Calculated properties

SrAgSi3 in I4mm, no. 107; GGA-PBEsol; lowest ω_opt(Γ) (< 0 if imaginary): 104.2 1/cm
MoPt2 in Immm, no. 71; EAM (force field); lowest ω_opt(Γ) (< 0 if imaginary): 74.69 1/cm
SrRu2O6 in P-31m, no. 162, -4.5% equibiaxial strain in (0001), other strain components zero; GGA-PBEsol; lowest ω_opt(Γ) (< 0 if imaginary): 50.68 1/cm
Zr2TiCu in P4/mmm, no. 123, +2% equibiaxial strain in (100); SevenNet-0 (machine-learned potential); lowest ω_opt(Γ) (< 0 if imaginary): 93.20 1/cm
Rb3CuI2 in Immm, no. 71, +1.5% equibiaxial strain in (001), other strain components zero; GGA-PBEsol; lowest ω_opt(Γ) (< 0 if imaginary): 34.74 1/cm
PdNiBr6 in R-3; r²SCAN (remark: not the ground state); lowest ω_opt(Γ) (< 0 if imaginary): 52.03 1/cm
InAl2P2Sb in I-4m2, no. 119; GGA-PBEsol; lowest ω_opt(Γ) (< 0 if imaginary): 66.92 1/cm
RbZnAlBr6 in P312, no. 149; r²SCAN; lowest ω_opt(Γ) (< 0 if imaginary): 47.51 1/cm; mean high-frequency relative permittivity: 3.010; static refractive index n(0) averaged over directions: 1.735; Δn (n_e − n_o): -0.158
NiSnO3 in R-3, no. 148, uniaxially strained by -0.75% along [11-20]; GGA-PBEsol; lowest ω_opt(Γ) (< 0 if imaginary): 139.3 1/cm
Sr4Al5Zn in Amm2, no. 38; SevenNet-0 (machine-learned potential) (remark: doubtful: it relaxed to a cell whose proportions differ from the given one's by over 8%); lowest ω_opt(Γ) (< 0 if imaginary): 37.35 1/cm
Ge3SeTe2 in P3m1, no. 156, +2.4% equibiaxial strain in (0001), other strain components zero; HSE; lowest ω_opt(Γ) (< 0 if imaginary): 46.33 1/cm
Tl3VO4 in Imm2, no. 44, ε = +1.5% along [100], all other strain components zero; r²SCAN; lowest ω_opt(Γ) (< 0 if imaginary): 22.40 1/cm; mean high-frequency relative permittivity: 5.121; static refractive index n(0) averaged over directions: 2.263
Pd3PtIn4 in Pm, no. 6; r²SCAN; lowest ω_opt(Γ) (< 0 if imaginary): 64.42 1/cm
LaPdAu2 in R3m; SevenNet-l3i5 (machine-learned potential); lowest ω_opt(Γ) (< 0 if imaginary): 29.85 1/cm
Ti4Ru3Cu in Pmmm, no. 47; GGA-PBEsol; lowest ω_opt(Γ) (< 0 if imaginary): 69.53 1/cm
Ba3SrGa4Si4 in P-6m2, -2.25% uniaxial strain along [0001]; HSE; lowest ω_opt(Γ) (< 0 if imaginary): -42.91 1/cm
Sc3Bi2S in Immm, no. 71; r²SCAN; lowest ω_opt(Γ) (< 0 if imaginary): 35.47 1/cm
LiYS2 in P-3m1; GGA-PBEsol; lowest ω_opt(Γ) (< 0 if imaginary): 112.2 1/cm; mean high-frequency relative permittivity: 6.268; static refractive index n(0) averaged over directions: 2.504; Δn (n_e − n_o): -0.261
Li6S2Se in I4/mmm, no. 139; r²SCAN; lowest ω_opt(Γ) (< 0 if imaginary): 122.0 1/cm; mean high-frequency relative permittivity: 3.760; static refractive index n(0) averaged over directions: 1.939; Δn (n_e − n_o): 0.000
As2SnSe5 in P1; PET-OMAD-S+D3(BJ) (machine-learned potential); lowest ω_opt(Γ) (< 0 if imaginary): 48.24 1/cm
Li3AsSe3S in Cm, no. 8, lattice fixed to that of Li3SbSe3S; PET-MAD-S 1.6 (machine-learned potential); lowest ω_opt(Γ) (< 0 if imaginary): 64.05 1/cm
CaO2 in Cmcm, no. 63; HSE; lowest ω_opt(Γ) (< 0 if imaginary): 56.87 1/cm
MgCo4Te2Se3 in P1; PET-OMat-S (machine-learned potential); lowest ω_opt(Γ) (< 0 if imaginary): 51.46 1/cm
Pb6S5Se in C2/m; GGA-PBEsol; lowest ω_opt(Γ) (< 0 if imaginary): 45.13 1/cm